Computed values

Formula  Symmetry  Functional  Vibrational entropy (50 K) [J/(mol K)]  Vibrational entropy (100 K) [J/(mol K)]  Vibrational entropy (200 K) [J/(mol K)]  Vibrational entropy (298 K) [J/(mol K)]  Vibrational entropy (600 K) [J/(mol K)]  Vibrational entropy (1000 K) [J/(mol K)]
YNiB4  I4/mmm, No. 139  r2SCAN meta-GGA  3.0  16.2  51.6  85.2  165.6  235.8
ZrGeSeS3  Cmc2_1, No. 36  r2SCAN+rVV10  15.6  53.4  123.6  175.2  274.2  349.2
CaH4C4O6  C222_1, No. 20  r2SCAN meta-GGA  12  45  114  174  326  472
Sm2SnS5  Pbam  r2SCAN meta-GGA  24.0  78.4  177.6  248.0  381.6  481.6
Ba3Si2B6O16  P-1, No. 2  r2SCAN meta-GGA  32  105  256  392  729  1034
LiOsF6  R-3  r2SCAN meta-GGA  20.0  58.4  132.0  191.2  313.6  412.0
Zr4GaC2  Cmcm, No. 63  r2SCAN meta-GGA  9.1  43.4  114.8  169.4  281.4  367.5
KNaTeO3·3H2O  P31c  r2SCAN meta-GGA  27  86  190  272  447  600
tetragonal CsPb2Cl5  -  r2SCAN+rVV10  72.8  164.0  285.6  361.6  499.2  600.8
Ta2V3Si  P63/mmc  r2SCAN meta-GGA  12.6  49.2  120.6  172.8  271.8  347.4
Ba2SmMoO6  P-1, No. 2  r2SCAN+U  28  88  192  270  428  552
Bi2MgO4  C2/m, No. 12  r2SCAN meta-GGA  21.0  55.3  119.7  172.9  282.8  368.9
MgPd5P  P4/mmm, No. 123  r2SCAN meta-GGA  21.0  74.2  165.2  228.2  345.8  434.0
Y4N2Se2S  C2/m, No. 12  r2SCAN meta-GGA  21.6  79.2  180.0  254.7  400.5  513.0
Ba5Y8Zn4O21  I4/m, No. 87  r2SCAN meta-GGA  65  243  612  908  1512  1980
Bi2FeTiO6  P1, No. 1  r2SCAN+U  28  75  168  243  399  522
CuIn5Te8  P-42m  r2SCAN+rVV10  133  294  507  641  881  1058
RbMnAs  P4/nmm, No. 129  r2SCAN+rVV10  16.2  46.5  90.6  118.8  170.1  207.9
YNi3Ga2  P6/mmm, No. 191  r2SCAN meta-GGA  16.8  63.0  142.2  196.8  298.2  373.8
MgBeS2  I-42d, No. 122  r2SCAN meta-GGA  4.0  17.6  51.6  80.8  142.8  192.0
0D Cs3Sb2I9  -  r2SCAN+rVV10  258  462  692  829  1072  1250
In2VO5  Pna2_1, No. 33  r2SCAN+U  9.6  37.6  101.6  157.6  278.4  375.2
Rb2Se2  P-62m, No. 189  r2SCAN+rVV10  44.8  97.2  160.0  198.8  267.6  318.4
La3O4Br  Cmcm, No. 63  r2SCAN meta-GGA  29.6  80.8  168.8  234.4  364.0  464.0
Ag2F3  C2/c, No. 15  r2SCAN meta-GGA  35.5  78.5  142.0  186.0  269.5  332.5
MnPS4  C2/m, No. 12  r2SCAN+rVV10  6.0  27.0  84.6  132.6  229.2  303.6
Rb2AgAsS4  P-1, No. 2  r2SCAN+rVV10  62.4  137.6  244.0  315.2  448.8  549.6
Sr4BiAsO  I4mm, No. 107  r2SCAN+rVV10  46.2  119.0  219.1  284.2  402.5  491.4
Zn(IO3)2  P2_1, No. 4  r2SCAN meta-GGA  23.4  69.3  152.1  216.9  351.9  461.7
GdRe4Si2  Pnnm, No. 58  r2SCAN meta-GGA  16.8  64.4  147.7  207.2  322.7  410.2
Co2Pt2O7  Fd-3m, No. 227  r2SCAN+U  11  48  134  208  371  504
delafossite AgRhO2  R-3m, No. 166  r2SCAN meta-GGA  8.8  26.0  58.0  85.6  145.6  194.4